First-principles data

At the r2SCAN level, C$_{13}$H$_{18}$BrClO$_3$ (P2$_1$) shows an electronic band gap at the r2SCAN level without SOC of 4.33 eV.